wurtzite AlN (P63mc) was studied in r2SCAN meta-GGA, where its electron-phonon contribution to the band gap temperature coefficient at 300 K (fixed lattice) equals -0.43 meV/K, its electron-phonon zero-point renormalization of the band gap (fixed lattice) equals -389 meV and its fixed-lattice el-ph ΔE_g(300 K) including ZPR equals -451 meV.

Within r2SCAN meta-GGA, X1 phase YSO is found to have a lattice dilation term of the bandgap temperature coefficient at 300 K of -0.09 meV/K, a lattice expansion contribution to the zero-point renormalization of the band gap of -22 meV and a ΔE_g(300 K) from thermal expansion (incl. zero-point) of -39 meV.

Within r2SCAN meta-GGA, Al5CuSe8 (C2) is found to have a temperature coefficient of the band gap at 300 K of -0.57 meV/K, a zero-point renormalisation (ZPR) of E_g of -127 meV, a band-gap renormalisation ΔE_g at T = 300 K of -241 meV, a band gap shift ΔE_g at 300 K relative to 0 K of -114 meV and an average ion-clamped dielectric constant of 5.90.

Cu2Se3Si (Cc) was studied in r2SCAN meta-GGA, where its lattice dilation term of the bandgap temperature coefficient at 300 K equals -0.12 meV/K, its lattice expansion contribution to the zero-point renormalization of the band gap equals -25 meV and its ΔE_g(300 K) from thermal expansion (incl. zero-point) equals -47 meV.

AcN6TmW2 (C2/c) was studied in r2SCAN meta-GGA (remark: 4f levels left out), where its electron-phonon contribution to the band gap temperature coefficient at 300 K (fixed lattice) equals -0.49 meV/K, its electron-phonon zero-point renormalization of the band gap (fixed lattice) equals -290 meV and its fixed-lattice el-ph ΔE_g(300 K) including ZPR equals -383 meV.

Al7BN8 (Cm) was studied in r2SCAN meta-GGA, where its temperature coefficient of the band gap at 300 K equals -0.48 meV/K, its zero-point renormalisation (ZPR) of E_g equals -477 meV, its band-gap renormalisation ΔE_g at T = 300 K equals -539 meV, its band gap shift ΔE_g at 300 K relative to 0 K equals -62 meV and its average ion-clamped dielectric constant equals 4.30.